| Formula | Symmetry | Theory | Result |
|---|---|---|---|
| Mn₂₄Al₅ | I-43m, cubic | r²SCAN | unit cell volume (58 atoms) 784.7 Å³ |
| Sc₃Ni₂Zn | P4/mmm, tetragonal | BLYP | unit cell volume (Z = 1) 102.6 Å³ |